First-principles data

r2SCAN predicts that tetragonal Sc5IrAu4 (#123) has an unscreened free-carrier plasma energy ħω_p of 5.42 eV, a minimum Drude plasma frequency over polarization directions of 4.67 eV, a lowest volume plasmon energy Ep of 12.13 eV, a plasmonic quality factor −ε1/ε2 at 633 nm of 0.60, a solar-weighted absorptance of an optically thick sample of 40 % and a visible light transmittance of a 10 nm film of 58 %.
r2SCAN gives orthorhombic In2SiO5 (#58) a Raman shift of the strongest line of 236 cm⁻¹, a percent area of the most intense Raman band of 30, a scattering efficiency of the strongest Raman line of 46 ×10⁻⁹ per cm per sr, a total Raman scattering efficiency of 150 ×10⁻⁹ per cm per sr and an average electronic dielectric constant of 3.15.
r2SCAN+U+rVV10 gives the (31-1) surface plane of monoclinic C6H12CaMnO12 (#15) (terminated by H (out of CH4O), with H, HO (out of HO2), a half-occupied layer of H2O2, O (out of HO2), CH3O (out of CH4O) and O beneath, from the bulk band edges) an E_vac − E_CBM of 1.89 eV.
r2SCAN predicts that tetragonal Cu2Ag7 (#139) has a 450 nm reflectance of 72 %, a 550 nm reflectance of 88 %, a 633 nm reflectance of 93 % and a 650 nm reflectance of 94 %.
HSE06 gives the (0001) surface plane of rhombohedral La3SnO6 (#148) (terminated by a half-occupied layer of Sn, with 3 O beneath, from the bulk band edges) a surface ionization energy of 4.29 eV.
r2SCAN gives Mn2Ni9As (P4/mmm) a 450 nm reflectance of 58 %, a 550 nm reflectance of 61 %, a 633 nm reflectance of 62 % and a 650 nm reflectance of 62 %.
r2SCAN predicts that tetragonal ZrMnPt2 (#139) has a Zr 4d partial density of states at the Fermi level per eV per Zr atom of 0.35, a Mn 3d partial density of states at the Fermi level per eV per Mn atom of 0.26 and a Pt 5d partial density of states at the Fermi level per eV per Pt atom of 0.14.
r2SCAN+rVV10 with HSE06 band edges predicts that 1L-PtS2/1L-HfSSe (remark: this method failed a lab check: barrier for holes) has a valence band lineup (HfSSe measured from PtS2) of 0.691 eV.
r2SCAN gives monoclinic BaBiMgF7 (#14) a mean Bader basin volume V_Bader of Ba of 24.2 Å³, a mean Bader basin volume V_Bader of Bi of 16.4 Å³, a mean Bader basin volume V_Bader of Mg of 4.5 Å³ and a mean Bader basin volume V_Bader of F of 14.5 Å³.
r2SCAN gives Ag3Sc3HfS8 (C2/m) an energy above hull (E_hull) of 39 meV/atom, an E_coh of 4.86 eV atom⁻¹, a density of 4.67 g/cm³ and a formation energy with SOC of -1.477 eV atom⁻¹.
r2SCAN predicts that orthorhombic Ba4RuIr2O10 (#36) has an energy above hull (E_hull) of 0.0 meV/atom, an E_coh of 5.41 eV atom⁻¹, a density of 7.83 g/cm³ and a formation energy with SOC of -2.057 eV atom⁻¹.
r2SCAN gives hexagonal Hf3SnC2 (#194) an atomic volume of 15.7 Å³/atom.
r2SCAN+U predicts that rhombohedral Zn2Fe3RhO8 (#166) has a u_rms,∥c(Zn, 298 K) of 0.071 Å, an rms displacement of Zn perpendicular to c at 298 K of 0.076 Å, a u_rms,∥c(Fe, 298 K) of 0.074 Å, an rms displacement of Fe perpendicular to c at 298 K of 0.067 Å, a u_rms,∥c(Rh, 298 K) of 0.054 Å and an rms displacement of Rh perpendicular to c at 298 K of 0.056 Å.
r2SCAN predicts that orthorhombic Ta3Mo2B6 (#65) has an ε2 at 0.5 eV excluding the intraband (Drude) term of 83, an ε2 at 0.75 eV excluding the intraband (Drude) term of 51, an ε2 at 1 eV excluding the intraband (Drude) term of 41, an ε2 at 1.25 eV excluding the intraband (Drude) term of 30, an ε2 at 1.5 eV excluding the intraband (Drude) term of 27 and an ε2 at 2 eV excluding the intraband (Drude) term of 20.
r2SCAN gives HfZr9Sn2 (P4/mmm) an elastic stiffness C11 of 124 GPa, an elastic stiffness C12 of 87.8 GPa, an elastic stiffness C13 of 86.9 GPa, an elastic stiffness C33 of 131 GPa, an elastic stiffness C44 of 64.5 GPa and an elastic stiffness C66 of 79.4 GPa.
r2SCAN gives orthorhombic Cu3Ag (#65) a n(Cu 3d) per atom summed over filled states of 9.8, a barycentre of the filled part of the Cu 3d band referenced to the Fermi energy of -2.78 eV, a n(Ag 4d) per atom summed over filled states of 9.8 and a barycentre of the filled part of the Ag 4d band referenced to the Fermi energy of -5.32 eV.